| formula | symmetry | functional | remark | result |
|---|---|---|---|---|
| Ba₄MnNi₃As₄N₂ | P1, triclinic | DFT-r2SCAN | doubtful | conventional cell volume (14 atoms) 301.1 Å³; volume per atom 21.50 Å³ |
| Ti2NF2 | P-3m1 | DFT-r2SCAN | - | conventional cell volume 56.25 Å³; number of atoms in the cell 5; volume per atom 11.25 Å³ |
| Mg₃CH₃Br₅ | P31m, trigonal | r2SCAN+rVV10 | - | conventional cell volume (Z = 1) 229.1 Å³ |
| NaInP₂Se₃S₃ | P1, triclinic | PET-OMat-S+D3(BJ) (machine-learned potential) | - | conventional cell volume (10 atoms) 234.3 Å³ |